{"formula": "InN", "sg": "F-43m", "xc": "the RPA on a second structure type (on r2SCAN's orbitals)", "RPA total energy of the NaCl-type polymorph relative to this structure [meV per atom]": 136}